Simulation summary

compound & space group & functional & remark & result & experimental value \\
\hline
hcp palladium (Pd) & P6$_3$/mmc, hexagonal & PET-OMAD-S (machine-learned potential) & - & lowest zone-center optical phonon frequency (negative if imaginary) 76.02 cm^-1; linear CTE α$_{avg}$ (300 K) 10.99 ppm/°C; linear thermal expansion coefficient perpendicular to the c axis at room temperature 15.56 ppm/°C; linear expansion coefficient α$_{∥c}$ at room temperature 1.855 ppm/°C; Grüneisen constant γ at room temperature 2.371; heat capacity C$_p$ at room temperature 24.46 J/(mol K) & Pd (Fm-3m): linear thermal expansion coefficient = 11.8 10⁻⁶/K (273 to 373 K), heat capacity = 26.2 J/(mol K) (298.15 K); Pd (fcc, Fm-3m): linear thermal expansion coefficient = 11.8 10⁻⁶/K (293 K), Grüneisen parameter = 2.18 \\
Zr$_3$TaZn$_8$ & R3m, rhombohedral & r²SCAN & - & E$_{hull}$ 27 meV/atom; E$_{coh}$ per atom 3.36 eV per atom; electronic DOS g(E$_F$) 0.39 per eV per atom; γ$_{band}$ 11.0 mJ/(mol K²); mass per unit volume 8.44 g/cm³; ΔH$_f$ (incl. SOC) -0.294 eV per atom & - \\
CaMnAl$_{11}$ & C2/m, monoclinic & r²SCAN & - & E$_{hull}$ 21 meV/atom; E$_{coh}$ per atom 3.58 eV per atom; electronic DOS g(E$_F$) 0.40 per eV per atom; γ$_{band}$ 12.2 mJ/(mol K²); mass per unit volume 2.95 g/cm³ & - \\
Ru$_3$PtGa$_4$ & Pmmm, orthorhombic & r²SCAN & - & E$_{hull}$ 12 meV/atom; E$_{coh}$ per atom 4.94 eV per atom; electronic DOS g(E$_F$) 0.33 per eV per atom; γ$_{band}$ 6.24 mJ/(mol K²); mass per unit volume 11.76 g/cm³; ΔH$_f$ (incl. SOC) -0.441 eV per atom & - \\
FeSi-type ruthenium monosilicide (RuSi) & - & r2SCAN, quasi-harmonic to first order, at constant pressure, with the electrons' part, if any & - & constant-pressure heat capacity C$_p$ at room temperature computed with the r2SCAN functional 43.2 J/(mol K) & - \\
a-Si$_{0.87}$Sr$_{0.13}$O$_{0.462}$N$_{0.939}$ & - & r2SCAN+rVV10 & a learned potential made the glass & lattice vibrational entropy at room temperature 1.55 k_B per atom; E$_{ZPE}$ 103 meV/atom & - \\
La$_4$RhSn$_2$ & P2$_1$/m, monoclinic & r²SCAN & - & E$_{hull}$ 83 meV/atom; E$_{coh}$ per atom 4.74 eV per atom; electronic DOS g(E$_F$) 0.43 per eV per atom; γ$_{band}$ 7.14 mJ/(mol K²); mass per unit volume 6.58 g/cm³; ΔH$_f$ (incl. SOC) -0.789 eV per atom & - \\
Co$_2$NiPd & P4/nmm, tetragonal & PBEsol+DMFT & - & electronic specific heat coefficient 93.72 mJ/(mol K²) & - \\
Sc$_3$Ir$_2$PdSn$_3$ & P$\bar{6}$2m, hexagonal & r²SCAN & - & E$_{hull}$ 0.0 meV/atom; E$_{coh}$ per atom 5.35 eV per atom; electronic DOS g(E$_F$) 0.18 per eV per atom; γ$_{band}$ 3.96 mJ/(mol K²); mass per unit volume 9.67 g/cm³; ΔH$_f$ (incl. SOC) -0.874 eV per atom & - \\
Fe4Rh15Ir & P4/mmm & r²SCAN & - & E$_{hull}$ 21 meV/atom; E$_{coh}$ per atom 5.45 eV per atom; electronic DOS g(E$_F$) 0.87 per eV per atom; γ$_{band}$ 41.2 mJ/(mol K²); mass per unit volume 12 g/cm³; ΔH$_f$ (incl. SOC) -0.086 eV per atom & - \\
Sr$_2$InGaS$_5$ & Cmc2$_1$, orthorhombic & r²SCAN & - & C$_v$(50 K) 64.8 J/(mol K); C$_v$(100 K) 133.2 J/(mol K); C$_v$(200 K) 190.8 J/(mol K); C$_v$(298 K) 207.9 J/(mol K); C$_v$(600 K) 220.5 J/(mol K); C$_v$(1000 K) 223.2 J/(mol K) & - \\
Rh5Pt & P4/mmm & r²SCAN & - & E$_{hull}$ 7 meV/atom; E$_{coh}$ per atom 5.49 eV per atom; electronic DOS g(E$_F$) 1.36 per eV per atom; γ$_{band}$ 19.26 mJ/(mol K²); mass per unit volume 14.05 g/cm³; ΔH$_f$ (incl. SOC) -0.012 eV per atom & - \\